Crystal; Symmetry; Method; Remark; ΔHf [eV/atom]
Ga3AlPAs3; Pmm2; r2SCAN; -; -0.52
Li2InGaSe2Te2; P1; AM05; doubtful: it includes the strain energy of another functional's geometry; -0.70
TaVMoGa4; I-4m2; MS0; doubtful: it includes the strain energy of another functional's geometry; -0.18
KCo5Se8; C2/m; r2SCAN; -; -0.44